First-principles data

According to r2SCAN, Hf3MnRu2 in P4/mmm has a mean Bader charge (Hf) of 1.37 e, a mean Bader charge (Mn) of -0.89 e and a mean Bader charge (Ru) of -1.61 e. At the r2SCAN+U level, CuMoF6 in I4/mmm shows a net moment of 0.4 μB per atom. According to HSE06+SOC, AgMgGaSe3 in Cm has a undoped conductivity over relaxation time (900 K) of 0.0023 ×10¹⁸ per Ω m s. According to r2SCAN+SOC, Mn4Ir7Ge6 in Im-3m has an orbital moments (spins along a, Mn) of 0.024 μB and an orbital moments (spins along a, Ge) of 0.002 μB. According to r2SCAN shifted to the HSE06 gap, CaScBO4 in P21/m has a refractive index at long wavelengths of 1.86, an electronic permittivity of 3.45, a refractive index at 589 nm of 1.88, a birefringence at long wavelengths of 0.062, a birefringence at 589 nm of 0.063 and a Abbe number of 50. According to PBEsol, Sc2RuNi in Fm-3m has a bulk modulus of 140 GPa. According to r2SCAN, Cu3Ga in P6_3/mmc has a shear modulus of 52 GPa and a Young's modulus of 139 GPa. At the r2SCAN level, Mg2ZrO3 in R-3 (remark: the magnetic order is undecided) shows a largest atomic moment of 0.12 μB, a magnetisation of 0.06 T and a size of the spin polarisation at Fermi level of 100 %. At the rVV10 level, VPtS3Se in P3m1 shows an elastic constant C13 of 26.20 GPa, an elastic constant C33 of 34.88 GPa, an elastic constant C44 of 17.12 GPa, a largest spin moment on one atom of 1.131 μB and a Poisson's ratio (Hill average) of 0.268. According to r2SCAN, LaBi2O4Te in P4/mmm has a quadrupole coupling size (Bi) of 213 MHz, a highest NQR line (Bi) of 35.5 MHz, a field gradient Vzz (O) of 7.50 ×10²¹ V/m², a field gradient's asymmetry (O) of 0.94, a quadrupole coupling size (O) of 4.64 MHz and a highest NQR line (O) of 1.24 MHz. At the MEAM (force field) level, MnNi5Fe2 in I4/mmm (-3% (001) biaxial strain) shows an energy relative to the unstrained cell of 21.30 meV/atom and a mean in-plane stress, positive in tension of -10.34 GPa. At the r2SCAN level, Ga3B4As7 in R3m shows a lowest optical phonon at the zone centre (negative if imaginary) of 45.89 cm⁻¹, a mean lattice thermal conductivity at 300 K of 38.44 W/(m K), a lattice thermal conductivity across the c axis at 300 K of 46.64 W/(m K), a lattice thermal conductivity along the c axis at 300 K of 22.05 W/(m K) and a mean lattice thermal conductivity at 300 K with a single isotope of each element of 39.65 W/(m K). At the HSE06 level, AlSbF6 in C2/m shows a computed band gap of 6.0 eV. According to r2SCAN, TiPt3Al2 in P-3m1 has a colour CIELAB (L*) of 77, a colour CIELAB (a*) of 1, a colour CIELAB (b*) of 11 and a colour CIELAB (C*) of 11. According to HSE06, columbite-type tin dioxide ([001] axis strained by +2.4%, remaining dimensions unchanged) has a mean distance to the nearest neighbour of 2.048 Å, a shortest distance from Sn to its first shell of neighbours of 2.048 Å and a longest distance from Sn to its first shell of neighbours of 2.108 Å. At the r2SCAN+rVV10 level, RbTbSe2(10-14) on top of TaRuSb(110) shows a work of separation of 1.01 J/m², a shortest distance across of 2.58 Å and an interface dipole of -1.18 eV. At the r2SCAN level, lithium peroxide (LiO) in P4_2/mnm ([100] axis strained by +1.6%, remaining dimensions unchanged) shows a lowest optical phonon at the zone centre (negative if imaginary) of 129.9 cm⁻¹. At the r2SCAN level, the (110) surface of Sc2WO6 in P42/mnm (ending in O over 2 O, from the bulk band edges) shows a surface ionization energy of 7.5 eV. According to HSE06+D3, HgCl2 in Pnma (+4.5% biaxial strain in the (100) plane, other dimensions held) has a computed band gap of 4.5 eV. Measurements on unstrained HgCl2 (Pnma) find a band gap of 4.4 eV. At the r2SCAN+U level, Ce2FeO5 in Pnma shows a mean Bader charge (Ce) of 2.32 e, a mean Bader charge (Fe) of 1.84 e and a mean Bader charge (O) of -1.30 e. According to PBEsol, Y2SnTe4 in Cm (at 0.5 gigapascals) has a mean electron mass of 0.29 electron masses. At the r2SCAN level, Sc3AlN in Pm-3m shows a resistivity at 300 K of a square wire 8 nm wide in r2SCAN, with any correction for spin-orbit coupling of 55.0 μΩ cm, a Drude lifetime of the electrons at 300 K in r2SCAN, with any correction for spin-orbit coupling of 22.6 fs, a phonon-limited resistivity at 77 K by Ziman's formula in r2SCAN, with any correction for spin-orbit coupling of 1.73 μΩ cm, a plasma energy in r2SCAN, with any correction for spin-orbit coupling of 3.10 eV, a rise of the phonon-limited resistivity with temperature at 300 K in r2SCAN, with any correction for spin-orbit coupling of 0.418 % per K and a ratio of the highest to the lowest resistivity by direction in r2SCAN, with any correction for spin-orbit coupling of 1.00. According to r2SCAN+U, sodium hexafluorochromate(III) (Na3CrF6) in P2_1/c has a density of 3.21 g/cm³ and an energy above competing phases of -40 meV/atom. According to r2SCAN, Mg6InSn in P-6m2 has a volume of 22 Å³ per atom.